We ran DFT (r2SCAN) on Mg5Pd4Sb4 in P-43m and found that its unit-cell volume is 262.1 Å³ and its number of formula units Z is 1. When Ge<sub>2</sub>PoO<sub>6</sub> in P-31m, no. 162 is calculated with hybrid DFT (HSE06), the unit-cell volume (Z = 1) is 101.2 Å³.